Simulation summary

According to DFT-PBEsol, cubic IrLiSiZr [No. 216] has a lowest optical phonon at the zone centre (negative if imaginary) of 193.7 cm⁻¹, a mean lattice thermal conductivity at 300 K of 9.636 W/(m K) and a mean lattice thermal conductivity at 300 K with a single isotope of each element of 9.844 W/(m K).
At the DFT-r2SCAN level, Sc6PtP2Se3 [C2/m] shows a theoretical band gap of 0.00 eV.
At the r2SCAN+rVV10 with HSE06 band edges level, Bi(0001) on ScN(001) (rock salt structure) shows an electron barrier of 0.34 eV.
According to DFT-r2SCAN, CoRh2Al8 [Immm] has a field gradient Vzz (Co) of -1.98 ×10²¹ V/m², a field gradient's asymmetry (Co) of 0.08, a quadrupole coupling size (Co) of 20.2 MHz, a highest NQR line (Co) of 4.32 MHz, a field gradient Vzz (Rh) of -3.97 ×10²¹ V/m² and a field gradient's asymmetry (Rh) of 0.57.
At the DFT-r2SCAN level, monoclinic AgSrZn [No. 12] shows an electrons per atom (filled shells, Ag 4d) of 9.9, a band centre from the Fermi level (filled shells, Ag 4d) of -5.02 eV, an electrons per atom (filled shells, Zn 3d) of 10 and a band centre from the Fermi level (filled shells, Zn 3d) of -7.42 eV.
At the HSE06+SOC level, holes in orthorhombic AsLiSr [No. 62] shows a Seebeck coefficient at 600 K (doping 1e+18 per cm³) of 522 μV/K, a Seebeck coefficient at 600 K (doping 1e+19 per cm³) of 328 μV/K, a Seebeck coefficient at 600 K (doping 1e+20 per cm³) of 162 μV/K and a Seebeck coefficient at 600 K (doping 1e+21 per cm³) of 64 μV/K.
At the DFT-r2SCAN level, the (121) surface of MgFe4P2 [Pnnm] shows a surface energy of 1.60 J/m2.
At the DFT-r2SCAN level, orthorhombic Rh3Si4 [No. 62] shows an elastic constant (C44) of 113 GPa, an elastic constant (C55) of 117 GPa and an elastic constant (C66) of 92.6 GPa.
At the r2SCAN with HSE06 band edges level, an O interstitial in monoclinic Al4O8Ti [No. 12] shows a transition level above valence band (+2/+1) of 0.77 eV, a transition level below conduction band (+2/+1) of 3.41 eV, a transition level above valence band (+1/0) of 1.57 eV, a transition level below conduction band (+1/0) of 2.60 eV, a transition level above valence band (0/-2) of 2.42 eV and a transition level below conduction band (0/-2) of 1.75 eV.
At the DFT-r2SCAN level, Hf5Ga2Bi [I4/mcm] shows a nearest neighbours (Hf–Ga) of 2.79 Å and a nearest neighbours (Hf–Bi) of 3.01 Å.
At the r2SCAN+rVV10 level, C21H13CdNO4 [P-1] shows a volume of 10.2 Å³/atom.
According to DFT-r2SCAN, orthorhombic O6Sr3V (010) [No. 36] (terminated by 2 O over O, V and 3 Sr, from the bulk band edges) has a surface electron affinity of 5.07 eV.